compound & symmetry & system & functional & remark & result & observed \\
\hline
HgIn$_4$P$_4$S & I$\bar{4}$ & - & HSE06 & - & calculated min. direct gap 1.01 eV & - \\
non-crystalline zinc silicon tungsten oxide (Zn$_{0.74}$Si$_{0.14}$W$_{0.12}$O$_{1.38}$) & - & - & r2SCAN+rVV10 & a learned potential made the glass; this method failed its lab check; its conductivities tend to be low & κ$_{AF}$(600 K) 0.741 W/m·K & - \\
AgCuSnTe3 & P21/m & - & r2SCAN+rVV10 & - & shear modulus of elasticity 11.6 GPa; E-modulus 31.8 GPa; Poisson coefficient 0.37; volumetric mass density 7.15 g/cm^3; B 33.9 GPa; universal anisotropy index A^U 13 & - \\
PoGa2Te4 & I4/m & - & r2SCAN+D3(BJ) & - & wavenumber of the lowest-lying optical phonon at the Brillouin zone centre (negative if imaginary) 65.88 cm^-1; orientationally averaged electronic relative permittivity ε$_r$,∞ 12.22; mean long-wavelength refractive index 3.496 & - \\
SrTiPt$_2$Ga & I$\bar{4}$m2 & - & HSE06 & - & wavenumber of the lowest-lying optical phonon at the Brillouin zone centre (negative if imaginary) 94.17 cm^-1 & - \\
Er1 Fe6 Ge6(10$\bar{1}$1) surface & P6/mmm, No. 191 & - & r²SCAN & - & WF 4.60 eV & - \\
C$_8$H$_{16}$Cl$_2$N$_4$O$_2$ & P2$_1$ & - & r2SCAN+rVV10 & - & E$_{form}$ -0.27 eV atom⁻¹ & - \\
ZrNi$_2$Zn & Fm$\bar{3}$m & - & r²SCAN & - & colour parameter L* 76; CIELAB a* -2; CIE b* 7; C*$_{ab}$ 8 & - \\
Ga$_6$As$_4$PSb & P1 & - & PBE0 & - & calculated band gap 1.46 eV & - \\
MnI$_2$Cl$_8$ & P4$_2$/n & - & r2SCAN+U+rVV10 & - & E$_{form}$ -0.56 eV atom⁻¹ & - \\
LiMg$_2$RuH$_7$ & P6$_3$/mmc & Sc$_{Mg}$, atomic chemical potentials pinned by the products of host decomposition & r2SCAN with HSE06 band edges & - & formation energy E$_f$ of the defect with charge +1 for a Fermi level at the top of the valence band -2.55 eV; formation energy E$_f$ of the defect with charge -1 for a Fermi level at the top of the valence band 5.35 eV & - \\
Ra2NbF8 & Cm & - & r²SCAN & - & Nb spin moment magnitude (with SOC) 0.49 μ_B & - \\
Sr2PbS3 & Immm & - & r2SCAN + spin-orbit coupling & - & energy separation of the spin-split valence bands 0.00 meV; VB spin-splitting coefficient α 0.00 eV Å; conduction-band spin splitting 0.00 meV; coefficient α of the linear-in-k spin splitting in the conduction band 0.00 eV Å & - \\
C$_{15}$H$_{12}$O$_2$S & P$\bar{1}$ & - & r2SCAN+rVV10 & - & shear modulus of elasticity 5.3 GPa; E-modulus 13.9 GPa; Poisson coefficient 0.31; volumetric mass density 1.47 g/cm^3; B 11.6 GPa; universal anisotropy index A^U 2.3 & - \\
BaS3 & P-421m & - & r²SCAN & - & net spin moment 0.00 μB per atom & - \\
Na2PbS2 & P-3m1 & - & WC & - & E$_{form}$ -0.93 eV atom⁻¹ & - \\
EuIF & P4/nmm & - & r2SCAN + spin-orbit coupling & - & orbital moment μ$_L$ of I for spins parallel to the a axis 0.002 μ_B & - \\
Ni$_9$Ge & P$\bar{1}$ & - & r²SCAN & - & net spin moment 0.51 μB per atom & - \\
Nd$_4$V$_5$Si$_4$O$_{22}$ & P$\bar{1}$ & - & r2SCAN+U shifted to the HSE06 gap & - & long-wavelength limit of the optical refractive index n$_∞$ 2.32; optical dielectric constant 5.39; n(589 nm) 1.87; long-wavelength birefringence 0.587; birefringence (λ = 589 nm) 0.307; direct absorption onset at α = 1 μm⁻¹ 1.28 eV & - \\
In2Se3-oct/MoO$_3$ vdW heterojunction & - & - & r2SCAN+rVV10 & unreliable, as it has next to no gap & E$_b$ 8.41 meV/Å^2; interlayer separation 3.00 Å & - \\
Sc$_2$RhB$_6$ & Pbam & - & r²SCAN & - & plasma energy 2.41 eV; rms band velocity at the Fermi level 2.56 ×10⁵ m/s; ρ$_{0λ}$ product 24.2 ×10⁻¹⁶ Ω m²; plasma frequency along the direction where it is lowest 2.33 eV; ħω_p (max) 2.54 eV; resistivity–mean free path product along the best axis 22.6 ×10⁻¹⁶ Ω m² & - \\
ZrTaO$_4$ & I4$_1$md & - & r²SCAN & - & magnitude of the Ta quadrupole coupling constant 579 MHz; highest nuclear quadrupole resonance frequency of tantalum 118 MHz & - \\
MnRhIrO$_6$ & P$\bar{3}$1c & - & r2SCAN+U & - & 3d-projected electron count per Mn site in the occupied bands 4.9; E$_F$-referenced center of mass of the occupied Mn 3d partial DOS -3.74 eV; 4d-projected electron count per Rh site in the occupied bands 7.0; E$_F$-referenced center of mass of the occupied Rh 4d partial DOS -3.48 eV; 5d-projected electron count per Ir site in the occupied bands 6.3; E$_F$-referenced center of mass of the occupied Ir 5d partial DOS -4.54 eV & - \\
gamma-TeO2 & P212121 & - & HSE06+BSE & - & binding energy of the first direct exciton 0.482 eV; energy of the first bright exciton 4.047 eV; onset of the high-absorption region (α ≥ 10/μm) 3.869 eV; reflectance at 589 nm 16.23 %; n(589 nm) 2.349 & TeO2 (P41212): refractive index = 2.26 (at 633 nm) \\
K$_3$Tl$_3$PtO$_8$ & R$\bar{3}$m & - & r²SCAN & - & E above hull 0.0 meV atom⁻¹; cohesive energy (E$_{coh}$) 3.61 eV atom⁻¹; volumetric mass density 7.21 g/cm^3; DFT+SOC formation energy -1.118 eV atom⁻¹ & - \\
KGeVCl$_6$ & C2 & ↑↑↓↓ spin order & r²SCAN & - & largest single-site spin moment (m$_{max}$) 2.030 μ_B & - \\
AgIr$_2$F$_{11}$ & I4/mcm & - & r²SCAN & - & conduction-band density-of-states effective mass 6.6 mₑ; CB effective density of states at 300 K 4.2e+20 per cm³; energy of the next same-spin conduction band above the lowest conduction band 0.00 eV; hole effective mass m$_h$* 35 mₑ; hole density-of-states effective mass 23 mₑ; effective valence band density of states (300 K) 2.7e+21 per cm³ & - \\
YTiPt6 & P4/mmm & - & r²SCAN & - & shear modulus of elasticity 91.3 GPa; E-modulus 240 GPa; Poisson coefficient 0.31; volumetric mass density 16.8 g/cm^3; B 216 GPa; universal anisotropy index A^U 0.35 & - \\
LiCuO & I4/mmm & - & r2SCAN shifted to the HSE06 gap & - & long-wavelength limit of the optical refractive index n$_∞$ 2.23; optical dielectric constant 4.96; n(589 nm) 2.40; long-wavelength birefringence 0.076; birefringence (λ = 589 nm) 0.123; direct absorption onset at α = 1 μm⁻¹ 3.01 eV & - \\
Ta2FePt & P4/mmm & - & r²SCAN & - & mean Fe spin moment together with the spin it induces in its surroundings 1.15 μ_B & - \\
CaGd$_2$Te$_4$ & I$\bar{4}$2d & temperature: 300 & r²SCAN & without scattering by spins & κ$_L$ along the highest-κ direction at 300 K (r2SCAN, BTE) 0.49 W/m·K; r2SCAN-BTE orientationally averaged lattice thermal conductivity at 300 K in the isotopically pure limit 0.47 W/m·K; a-axis lattice thermal conductivity at 300 K (r2SCAN, phonon BTE) 0.45 W/m·K; lattice thermal conductivity along the b axis at 300 K (BTE, r2SCAN) 0.45 W/m·K; lattice thermal conductivity along the c axis at 300 K (BTE, r2SCAN) 0.49 W/m·K & - \\
Cd6MgS7 & R3m & - & GGA-PBEsol & without LO-TO splitting & highest optical phonon frequency at Γ 369 cm^-1 & - \\